| formula | symmetry | functional | result |
|---|---|---|---|
| Cu2Ag2In3Sn | Pmm2 | PET-OMat-S (machine-learned potential) | volume of the conventional unit cell 162.0 Å³; number of formula units Z 1 |
| Li2CrTi2S6 | C2/m | r²SCAN | volume of the unit cell (Z = 2) 383.7 Å³ |
| RuNiAl2 | P4/mmm | GGA-PBE | volume of the unit cell (4 atoms) 51.63 Å³; volume per atom 12.91 Å³ |
| BaSrSc2Te6 | Cm | optB88-vdW | unit cell volume (20 atoms) 754.1 Å³ |
| rhombohedral Ba3CrMnO6 | R-3c, no. 167 | PBE+U | unit cell volume (hexagonal axes) 1024 Å³; number of formula units Z 6 |
| monoclinic W4S6TeSe | Pm, no. 6 | MACE-MPA-0+D3(BJ) (machine-learned potential) | unit cell volume 226.5 Å³; number of formula units Z 1; volume per atom 18.87 Å³ |
| c-zirconium(IV) nitride | I-43d, no. 220 | PET-OMat-S (machine-learned potential) | cell volume V (28 atoms) 312.4 Å³; volume per atom 11.16 Å³ |
| zinc-blende gallium nitride | - | MACE-MPA-0+D3(BJ) (machine-learned potential) | cell volume (8 atoms) 91.28 Å³ |